Simulation summary

Compound	Symmetry	Method	Remark	Total magnetic moment [μB per formula unit]
Ti2CrCo	P4/mmm	DFT (r2SCAN)	-	1.37
CoCrO3	R3c	DFT (PBE)	-	3.0
Ru2Co5Ni	I4/mmm	BEEF-vdW	another spin order may be lower	10.85
CaGeO3	C2/c	r2SCAN+rVV10	-	0.00
Nb5S4	I4/m	DFT (r2SCAN)	-	0.00
TlAuCl4	C2/c	r2SCAN+rVV10	-	0.00
NiIn2O4	Imma	hybrid DFT (HSE06)	other calculations of this phase find no net moment	2.00
Rb4NiF6	R-3c	r2SCAN+U	-	2.00